Simulation summary

crystal, symmetry, theory, mean atomic volume [A^3/atom]
NiHgBaF₆, "P3̄1c, trigonal", r2SCAN+U, 17